First-principles data

crystal & space group & system & theory & remark & result \\
\hline
Ca$_3$PtIn$_3$Si$_2$ & No. 189 & - & r2SCAN meta-GGA & - & worst-axis resistivity scaling figure of merit ρ$_0$ × λ 31.9 ×10⁻¹⁶ Ω m² \\
scandium iodide (ScI$_3$) & No. 148 & - & r2SCAN+rVV10 shifted to the HSE06 gap & - & n(E ⊥ c) at 589 nm 2.43; refractive index at 589 nm for light polarized along c 2.34 \\
CaFeC (101) surface & No. 129 & 12.6 Å film & HSE06 hybrid DFT & - & work function 3.8 eV \\
anosovite-type tantalum(V) nitride & - & - & r2SCAN meta-GGA & - & Fröhlich α for holes 0.80; electron polaron coupling constant α 0.83 \\
MnCo3 & P-6m2 & - & r2SCAN meta-GGA & - & worst-axis resistivity scaling figure of merit ρ$_0$ × λ 13.6 ×10⁻¹⁶ Ω m²; transport spin polarisation 76 % \\
RuPt2 & I4/mmm & - & r2SCAN meta-GGA & - & D(E$_F$) 1.24 per eV per atom \\
Ti$_2$Se$_3$S & No. 6 & - & r2SCAN+rVV10 & - & ε$_1$ at 633 nm -2.4; absorptive part ε$_2$ of the complex permittivity for 633 nm light 12 \\
Ag$_2$TeS$_3$ & No. 9 & Nb-on-Te substitution ($\mathrm{Nb_{Te}}$) & r2SCAN with HSE06 band edges & - & E$_{ZPL}$ (electron capture, initial charge +1) 1.29 eV; lattice relaxation energy for electron capture by the +1 charge state 0.44 eV; average vibrational quantum for electron capture by a centre of charge +1 23 meV; HR factor S, lower limit (e⁻ capture, charge state +1) 19.1; classical barrier for nonradiative electron capture in the +1 charge state 0.41 eV; emission peak energy for radiative electron capture in charge state +1 0.85 eV \\
Tl$_2$ThSnS$_4$ & No. 10 & - & r2SCAN+rVV10 shifted to the HSE06 gap & - & n$_∞$ 2.96; electronic part of the relative permittivity (ε$_{el}$) 8.76; index of refraction at 589 nm 3.47; optical anisotropy Δn in the long-wavelength limit 0.111; optical birefringence at 589 nm 0.147; direct-transition absorption onset at α = 1 × 10⁴ cm⁻¹ 1.86 eV \\
BaCdO & No. 129 & - & r2SCAN meta-GGA & - & bulk elastic modulus 61 GPa \\
Ta$_4$GeC$_2$N & No. 187 & - & r2SCAN meta-GGA & - & optical absorption per unit volume of a small spherical particle in water between 400 and 700 nm 15 μm²/μm³; optical absorption per unit volume of a small spherical particle in water between 700 and 1350 nm 5.2 μm²/μm³ \\
C2H8Cl2MnN4O2 & Iba2 & - & r2SCAN+rVV10 & - & bulk modulus divided by modulus of rigidity 2.31; v$_l$ 4.11 km/s; speed of sound (transverse waves) 2.15 km/s; Debye-averaged speed of sound 2.41 km/s; Θ$_D$ 327 K; lower limit of lattice thermal conductivity 0.97 W m⁻¹ K⁻¹ \\
LaCuO$_3$(01$\bar{1}$2) (R$\bar{3}$c)/HfO$_2$(001) (P4$_2$/nmc) interface & - & - & r2SCAN+rVV10 & this method failed a lab check: work of separation & work of separation W$_{sep}$ 1.84 J m⁻² \\
Mg$_2$Co$_3$CrS$_8$ & No. 166 & - & r2SCAN meta-GGA & - & bulk modulus divided by modulus of rigidity 2.37; v$_l$ 6.51 km/s; speed of sound (transverse waves) 3.39 km/s; Debye-averaged speed of sound 3.79 km/s; Θ$_D$ 437 K; lower limit of lattice thermal conductivity 1.1 W m⁻¹ K⁻¹ \\
Ca$_2$CeZrAs$_4$ & No. 10 & - & r2SCAN shifted to the HSE06 gap & - & computed offset of the absorption onset above the band gap 0.26 eV; direct-transition absorption onset at α = 10 × 10⁴ cm⁻¹ 1.03 eV; linear absorption coefficient (direct transitions, 589 nm) 49 per μm; ideal solar cell efficiency for a 0.5 μm thick absorber with direct absorption only 4.7 % \\
CrB-type niobium monoboride & No. 63 & - & AM05 & - & heat of formation -0.9 eV/atom \\